{"formula": "CuMoO4-III", "sg": "No. 2", "xc": "r2SCAN", "remark": "not the ground state", "unit-cell volume (12 atoms) [Å³]": 133.4}
{"formula": "Tb4IrNi6Ge6", "sg": "No. 229", "xc": "PBE", "unit-cell volume [Å³]": 553.9, "number of atoms in the cell": 34}
{"formula": "Ba4Ge3S9Cl2", "sg": "No. 173", "xc": "r2SCAN+D4", "cell volume (36 atoms) [Å³]": 1011}
{"formula": "HgCd3O4", "sg": "Pmmm", "xc": "HSE12s", "unit cell volume [Å³]": 105.2, "number of atoms in the cell": 8, "volume per atom [Å³]": 13.15}
{"formula": "Cs2CoRhS4", "sg": "No. 44", "xc": "PET-OMat-S (machine-learned potential)", "remark": "doubtful: it relaxed to a cell whose proportions differ from the given one's by over 8%", "cell volume (Z = 2) [Å³]": 468.0, "volume per atom [Å³]": 29.25}
{"formula": "Ta3Ge", "sg": "P42/n", "xc": "r2SCAN", "volume of the conventional unit cell [Å³]": 552.0, "number of formula units Z": 8}
{"formula": "La2NiCu", "sg": "No. 38", "xc": "MS1", "unit-cell volume [Å³]": 189.5, "number of formula units Z": 2, "volume per atom [Å³]": 23.69}
{"formula": "MgCdZn6S8", "sg": "No. 111", "xc": "SevenNet-0 (machine-learned potential)", "unit-cell volume [Å³]": 340.8, "number of formula units Z": 1, "volume per atom [Å³]": 21.30}
{"formula": "ScHO2", "sg": "No. 36", "xc": "r2SCAN+D3(BJ)", "conventional cell volume (Z = 4) [Å³]": 167.4, "volume per atom [Å³]": 10.46}
{"formula": "beta-cristobalite SiO2", "sg": "No. 122", "xc": "SG4", "unit cell volume [Å³]": 186.5, "number of atoms in the cell": 12, "volume per atom [Å³]": 15.54}
{"formula": "Mg2CuAlSe4", "sg": "No. 121", "xc": "r2SCAN+D4+SOC", "cell volume V (16 atoms) [Å³]": 378.1, "volume per atom [Å³]": 23.63}
{"formula": "cubic Na2WO4", "xc": "HSE06", "volume of the conventional unit cell [Å³]": 765.5, "number of formula units Z": 8, "volume per atom [Å³]": 13.67}
{"formula": "Mg5InZn", "sg": "No. 123", "xc": "PBEsol", "unit cell volume (7 atoms) [Å³]": 153.7}
{"formula": "Co3Be2B", "sg": "No. 63", "xc": "r2SCAN", "unit cell volume [Å³]": 204.5, "number of atoms in the cell": 24}
{"formula": "AgZnInSe3", "sg": "No. 8", "xc": "r2SCAN+rVV10", "unit cell volume [Å³]": 309.6, "number of atoms in the cell": 12}
{"formula": "MgAgCuIn", "sg": "F-43m", "xc": "r2SCAN", "unit-cell volume [Å³]": 276.1, "number of formula units Z": 4}
{"formula": "HfSnSe2Te2", "sg": "No. 156", "xc": "rVV10", "unit cell volume (6 atoms) [Å³]": 178.3, "volume per atom [Å³]": 29.71}
{"formula": "GeTiO4", "sg": "No. 65", "xc": "rigid-ion Morse (force field)", "cell volume V (Z = 2) [Å³]": 119.1}
{"formula": "InGaAl2Sb4", "sg": "No. 16", "xc": "r2SCAN", "unit cell volume (8 atoms) [Å³]": 196.3}
{"formula": "KNiO2", "sg": "No. 122", "xc": "r2SCAN", "unit cell volume [Å³]": 224.3, "number of atoms in the cell": 16}
{"formula": "MnFe4Al", "sg": "P-1", "xc": "r2SCAN", "unit cell volume [Å³]": 149.4, "number of atoms in the cell": 12, "volume per atom [Å³]": 12.45}
{"formula": "Ti3Fe3As2P", "sg": "No. 174", "xc": "MACE-MPA-0 (machine-learned potential)", "cell volume V (Z = 1) [Å³]": 117.6}
{"formula": "Li6Cu8Al15", "sg": "No. 164", "xc": "r2SCAN", "unit-cell volume (Z = 1) [Å³]": 393.5}
{"formula": "Au7In3", "sg": "No. 5", "xc": "PET-OMat-S (machine-learned potential)", "cell volume V (20 atoms) [Å³]": 388.6}